{"formula": "β-Ga2O3", "sg": "C2/m, no. 12", "case": "Ga–S defect pair (Ga_i–S_O)", "xc": "DFT-r2SCAN", "remark": "S_O–Ga_i(+3) may not be converged", "metastable transition level above valence band (+4/+3) [eV]": -0.46, "metastable transition level above valence band (+3/+2) [eV]": 2.94}